Simulation summary

Formula  Space group  Method  Remark  Result
Ni2AsBi  P-6m2  PET-OMat-S (machine-learned potential)  -  unit-cell volume 68.30 Å³; number of atoms in the cell 4; volume per atom 17.08 Å³
YC  C2/m  rev-vdW-DF2  -  cell volume (Z = 8) 285.0 Å³; volume per atom 17.81 Å³
Ge2SiC3  P3m1  DFT (r2SCAN)  -  cell volume V 70.03 Å³; number of formula units Z 1
Sc4MoAl3  I4/mmm  DFT (PBEsol)  -  unit cell volume 297.2 Å³; number of atoms in the cell 16; volume per atom 18.58 Å³
BaNiBr6  R-3m  PET-OMAD-S (machine-learned potential)  -  cell volume (hexagonal axes) 656.5 Å³; number of formula units Z 3
full-Heusler Ru2VGa  -  r2SCAN+rVV10  -  volume of the unit cell 211.5 Å³; number of formula units Z 4
Hf2FeSi  Pmmn  DFT (r2SCAN)  -  unit-cell volume (8 atoms) 135.6 Å³; volume per atom 16.95 Å³
H2Pb2SOI2  Cm  rVV10  -  unit cell volume 403.9 Å³; number of formula units Z 2
MgSiO3 post-perovskite  -  r2SCAN+rVV10  -  unit cell volume 161.5 Å³; number of atoms in the cell 20; volume per atom 8.074 Å³
RuIrSi4  R-3m  PET-OMat-S (machine-learned potential)  doubtful: it relaxed to a cell whose proportions differ from the given one's by over 8%  cell volume (hexagonal axes) 279.7 Å³; number of formula units Z 3
InGaAl2Sb3As  Cm  DFT (PBEsol)  -  conventional cell volume 367.0 Å³; number of formula units Z 2
B2 CoAl  Pm-3m  EAM (force field)  -  cell volume V (Z = 1) 26.15 Å³; volume per atom 13.08 Å³
HfZrSe4  P2/c  PET-OMAD-S+D3(BJ) (machine-learned potential)  -  conventional cell volume 270.7 Å³; number of formula units Z 2
Z-phase TaCrN  P4/nmm  LAK  -  cell volume V (6 atoms) 68.30 Å³
Nb4GaGeC2  P-6m2  DFT (r2SCAN)  -  cell volume V 115.3 Å³; number of atoms in the cell 8
CsCuAl2S4  Ima2  DFT (r2SCAN)  -  volume of the conventional unit cell 905.9 Å³; number of atoms in the cell 32; volume per atom 28.31 Å³
C15 LaNi2  Fd-3m  PET-OMat-S (machine-learned potential)  -  volume of the conventional unit cell (24 atoms) 395.9 Å³
Zn2SeO  P-4m2  DFT (LDA)  -  unit cell volume (Z = 2) 124.6 Å³
RuIrNiAl  R3m  DFT (PBE)  -  cell volume V (hexagonal axes, 24 atoms) 326.3 Å³
TiMnAu4  P4/mmm  DFT (r2SCAN)  -  unit cell volume 101.3 Å³; number of formula units Z 1; volume per atom 16.89 Å³
AgZnGaS3  Cc  DFT (r2SCAN)  -  conventional cell volume 500.6 Å³; number of formula units Z 4
Bi2As2SeTe5  P2/m  PET-OMAD-S+D3(BJ) (machine-learned potential)  -  unit cell volume 277.0 Å³; number of formula units Z 1; volume per atom 27.70 Å³
Sc2Pt2Ga3Al  Cm  DFT (r2SCAN)  -  volume of the conventional unit cell 271.2 Å³; number of formula units Z 2; volume per atom 16.95 Å³
Sc3Rh4Zn  R-3m  DFT (r2SCAN)  -  volume of the unit cell (hexagonal axes) 374.9 Å³; number of formula units Z 3
ordered Cs0.75Rb1.25S  Pm  DFT (r2SCAN)  -  unit-cell volume 452.7 Å³; number of atoms in the cell 12
TiMoGe4  F222  HISS  -  unit cell volume (Z = 4) 362.6 Å³; volume per atom 15.11 Å³
Rb2V3MoF12  R-3m  r2SCAN+U  -  cell volume V (hexagonal axes, 54 atoms) 879.1 Å³; volume per atom 16.28 Å³
NaSO2  P2/c  DFT (PBEsol)  -  cell volume 241.3 Å³; number of atoms in the cell 16
SrAl2SnO6  P4/mmm  DFT (PBEsol)  -  volume of the unit cell (Z = 1) 102.8 Å³
Sr4Mn3ReSi4  I-42m  PET-OMat-S (machine-learned potential)  -  unit-cell volume 572.3 Å³; number of formula units Z 2
Hg3Sb2  Pn-3m  PET-MAD-S 1.6 (machine-learned potential)  -  conventional cell volume (10 atoms) 320.9 Å³
zinc-blende GaP  F-43m  r2SCANh  -  unit-cell volume 161.5 Å³; number of atoms in the cell 8; volume per atom 20.19 Å³